First-principles data

At the r2SCAN+rVV10 level, orthorhombic ordered Hg0.5Cd0.5O (#58) shows a rigidity modulus of 21 GPa and an elastic modulus of 59 GPa. At the r²SCAN level, La2YIr2 (P4/mbm) shows a rigidity modulus of 18.8 GPa, an elastic modulus of 52.1 GPa, a Poisson's ratio of 0.39, a theoretical density of 9.91 g/cm³, a bulk modulus of 79.3 GPa and a universal elastic anisotropy (AU) of 0.83. At the r2SCAN+rVV10 level, hexagonal ordered Ba0.5Sr0.5Cu (#187) shows a rigidity modulus of 9.4 GPa, an elastic modulus of 24.6 GPa, a Poisson's ratio of 0.31, a theoretical density of 4.48 g/cm³, a bulk modulus of 21.3 GPa and a universal elastic anisotropy (AU) of 1.9. At the r²SCAN level, orthorhombic CsK2Au7 (#38) shows a rigidity modulus of 17 GPa and an elastic modulus of 46 GPa. At the r²SCAN level, monoclinic NaAuS4O14 (#14) shows a rigidity modulus of 9.7 GPa, an elastic modulus of 24.5 GPa, a Poisson's ratio of 0.26, a theoretical density of 3.22 g/cm³, a bulk modulus of 15.5 GPa and a universal elastic anisotropy (AU) of 2.1. According to r2SCAN+U, orthorhombic Mn7SiO16 (#71) has a rigidity modulus of 131 GPa and an elastic modulus of 336 GPa. At the r2SCAN+rVV10 level, rhombohedral Y3In3TiTe8 (#166) shows a rigidity modulus of 22.7 GPa, an elastic modulus of 54.5 GPa, a Poisson's ratio of 0.20, a theoretical density of 5.61 g/cm³, a bulk modulus of 30.5 GPa and a universal elastic anisotropy (AU) of 0.92. At the r2SCAN+rVV10 level, triclinic As2OS2 (#1) shows a rigidity modulus of 13.1 GPa, an elastic modulus of 32.2 GPa, a Poisson's ratio of 0.23, a theoretical density of 3.70 g/cm³, a bulk modulus of 17.9 GPa and a universal elastic anisotropy (AU) of 3.3. At the r2SCAN+U+rVV10 level, Cs3Cr2I9 (P63/mmc) shows a rigidity modulus of 7.1 GPa, an elastic modulus of 18.1 GPa, a Poisson's ratio of 0.28, a theoretical density of 4.86 g/cm³, a bulk modulus of 13.6 GPa and a universal elastic anisotropy (AU) of 0.73. At the r²SCAN level, hexagonal BaPt6B2 (#191) shows a rigidity modulus of 44.1 GPa, an elastic modulus of 121 GPa, a Poisson's ratio of 0.38, a theoretical density of 14.2 g/cm³, a bulk modulus of 162 GPa and a universal elastic anisotropy (AU) of 2.5. According to r²SCAN, cubic zirconium (#225) has a rigidity modulus of 33.3 GPa, an elastic modulus of 88.8 GPa, a Poisson's ratio of 0.33, a theoretical density of 6.49 g/cm³, a bulk modulus of 89.5 GPa and a universal elastic anisotropy (AU) of 1.5. Experiment gives Zr (P63/mmc) a density of 6500 kg/m³ (343 K). Experiment gives Zr (hcp, P63/mmc) a shear modulus of 34.5 GPa. Experiment gives Zr (hexagonal, P63/mmc) a Young's modulus of 94.5 GPa (298 K) and a bulk modulus of 91 GPa. Experiment gives Zr (α (hcp), P63/mmc) a Poisson's ratio of 0.35 (298 K). According to r²SCAN, orthorhombic AgPdSbO4 (#74) has a rigidity modulus of 27.8 GPa, an elastic modulus of 77.4 GPa, a Poisson's ratio of 0.39, a theoretical density of 7.00 g/cm³, a bulk modulus of 115 GPa and a universal elastic anisotropy (AU) of 6.6. According to r²SCAN, orthorhombic RhPtSn2 (#26) has a rigidity modulus of 46.8 GPa, an elastic modulus of 124 GPa, a Poisson's ratio of 0.33, a theoretical density of 11.6 g/cm³, a bulk modulus of 103 GPa and a universal elastic anisotropy (AU) of 2.4. At the r²SCAN level, tetragonal NbW5Mo2 (#139) shows a rigidity modulus of 137 GPa, an elastic modulus of 354 GPa, a Poisson's ratio of 0.30, a theoretical density of 15.6 g/cm³, a bulk modulus of 290 GPa and a universal elastic anisotropy (AU) of 0.13. According to r²SCAN, monoclinic MgCu2Au8 (#12) has a rigidity modulus of 28.2 GPa, an elastic modulus of 79.5 GPa, a Poisson's ratio of 0.41, a theoretical density of 15.9 g/cm³, a bulk modulus of 143 GPa and a universal elastic anisotropy (AU) of 1.4. According to r2SCAN+U, orthorhombic K3Cu2O5 (#65) has a rigidity modulus of 16 GPa and an elastic modulus of 41 GPa. At the r²SCAN level, cubic Ba2TaNbO6 (#225) shows a rigidity modulus of 87.3 GPa, an elastic modulus of 224 GPa, a Poisson's ratio of 0.28, a theoretical density of 7.77 g/cm³ and a bulk modulus of 172 GPa. According to r²SCAN, hexagonal Li2SmAu3 (#194) has a rigidity modulus of 20 GPa and an elastic modulus of 55 GPa. At the r2SCAN+U level, SrBiFeTiO6 (R3) shows a rigidity modulus of 63 GPa and an elastic modulus of 163 GPa. At the r²SCAN level, monoclinic SrRh3O6 (#12) shows a rigidity modulus of 45 GPa and an elastic modulus of 118 GPa. At the r²SCAN level, cubic CoRuGaAl (#216) shows a rigidity modulus of 112 GPa, an elastic modulus of 280 GPa, a Poisson's ratio of 0.25, a theoretical density of 8.50 g/cm³, a bulk modulus of 186 GPa and a universal elastic anisotropy (AU) of 0.10. According to r²SCAN, tetragonal LaNiRhAs2 (#129) has a rigidity modulus of 63.2 GPa, an elastic modulus of 164 GPa, a Poisson's ratio of 0.30, a theoretical density of 8.47 g/cm³, a bulk modulus of 133 GPa and a universal elastic anisotropy (AU) of 0.24. According to r2SCAN+rVV10, monoclinic C12H17OP (#4) has a rigidity modulus of 3.6 GPa, an elastic modulus of 9.7 GPa, a Poisson's ratio of 0.37, a theoretical density of 1.30 g/cm³, a bulk modulus of 11.8 GPa and a universal elastic anisotropy (AU) of 6.0. At the r²SCAN level, tetragonal MgZrZn (#107) shows a rigidity modulus of 43.6 GPa, an elastic modulus of 109 GPa, a Poisson's ratio of 0.25, a theoretical density of 5.17 g/cm³, a bulk modulus of 73.0 GPa and a universal elastic anisotropy (AU) of 1.2. At the r²SCAN level, CuScS2 (C2/m) shows a rigidity modulus of 41.5 GPa, an elastic modulus of 105 GPa, a Poisson's ratio of 0.27, a theoretical density of 3.95 g/cm³, a bulk modulus of 75.1 GPa and a universal elastic anisotropy (AU) of 0.46. At the r²SCAN level, orthorhombic Ti2ZnN (#63) shows a rigidity modulus of 111 GPa and an elastic modulus of 273 GPa. At the r²SCAN level, tetragonal Ti5Co4Cu (#123) shows a rigidity modulus of 79.1 GPa, an elastic modulus of 203 GPa, a Poisson's ratio of 0.28, a theoretical density of 6.60 g/cm³, a bulk modulus of 155 GPa and a universal elastic anisotropy (AU) of 0.11. At the r²SCAN level, hexagonal Sc3Ni2In3 (#189) shows a rigidity modulus of 47.3 GPa, an elastic modulus of 121 GPa, a Poisson's ratio of 0.28, a theoretical density of 6.54 g/cm³, a bulk modulus of 91.7 GPa and a universal elastic anisotropy (AU) of 0.18. At the r²SCAN level, cubic HfCoRhGa (#216) shows a rigidity modulus of 75.2 GPa, an elastic modulus of 199 GPa, a Poisson's ratio of 0.32, a theoretical density of 11.7 g/cm³, a bulk modulus of 185 GPa and a universal elastic anisotropy (AU) of 0.36. According to r2SCAN+rVV10, orthorhombic Ga3AsSe3 (#25) has a rigidity modulus of 28 GPa and an elastic modulus of 69 GPa. At the r²SCAN level, triclinic CaAs3 (#2) shows a rigidity modulus of 28.1 GPa, an elastic modulus of 69.9 GPa, a Poisson's ratio of 0.25, a theoretical density of 4.69 g/cm³, a bulk modulus of 45.2 GPa and a universal elastic anisotropy (AU) of 1.8. As measured, CaAs3 (P-1) has a density of 4.78 g/cm³ (CaP3 type, X-ray density, X-ray diffraction). According to r²SCAN, orthorhombic Sc2MgAl5 (#38) has a rigidity modulus of 57.2 GPa, an elastic modulus of 139 GPa, a Poisson's ratio of 0.22, a theoretical density of 2.90 g/cm³, a bulk modulus of 82.2 GPa and a universal elastic anisotropy (AU) of 0.18.